DFT results

marcasite-type OsAs2 by DFT-PBEsol → unit cell volume (Z = 2) 100.9 Å³
Hf7Rh8Hg3Cd2 (P4/mmm) by r²SCAN+rVV10 → cell volume V (Z = 1) 363.8 Å³, volume per atom 18.19 Å³